Computed values

Within r²SCAN, Hf$_3$GaC [Cmcm, no. 63] is found to have a computed VBM–CBM gap of 0.0 eV.

Within PET-OMAD-S (machine-learned potential), MgInAlSe4 [I-4] is found to have an E$_{form}$ of -0.8 eV atom⁻¹.

Within r²SCAN, TaNbO5 [Pnma] is found to have a number of electrons in occupied 5d states per Ta atom of 2.4, a mean energy of the filled tantalum 5d states measured from the valence band edge of -3.10 eV, a number of electrons in occupied 4d states per Nb atom of 2.4, a mean energy of the filled niobium 4d states measured from the valence band edge of -3.63 eV, a number of electrons in occupied 2p states per O atom of 4.8 and a mean energy of the filled oxygen 2p states measured from the valence band edge of -2.15 eV.

ZrNi$_4$P$_2$ [P4$_2$/mnm, no. 136] was studied in PBEsol+DMFT at 600 K with a fixed double counting, where its magnetic-ion contribution to the states at the poorer edge of the DMFT gap (0 if there is no gap or a wide band sets it) equals 0.00 %.